Simulation summary

r2SCAN predicts that YNi2P2 in I4/mmm has an energy above the ground-state hull of 0.0 meV atom⁻¹, a cohesion energy of 5.13 eV atom⁻¹, a density of states at the Fermi level of 0.30 per eV per atom, a Sommerfeld parameter γ from the bare DOS at E_F of 3.55 mJ/(mol K²) and a crystallographic density D_x of 6.40 g/cm^3.

a learned potential, harmonic, at constant volume, without any electrons' part, on a structure that the potential relaxed and DFT didn't gives Pd2MnZn2O8 in No. 12 a constant-volume heat capacity C_V at 298 K (MLIP, harmonic approximation) of 235 J/(mol K).

a learned potential, quasi-harmonic to first order, at constant pressure, on a structure that the potential relaxed and DFT didn't predicts that MnSrCs2F6 in No. 225 has a heat capacity at constant pressure at 300 K by a learned potential of 234 J/(mol K).

r2SCAN gives FeMnB3 in No. 63 a vibrational entropy at 50 K of 1.5 J/(mol K), a vibrational entropy at 100 K of 11.0 J/(mol K), a vibrational entropy at 200 K of 40.0 J/(mol K), a vibrational entropy at 298 K of 69.0 J/(mol K), a vibrational entropy at 600 K of 138.0 J/(mol K) and a vibrational entropy at 1000 K of 197.0 J/(mol K).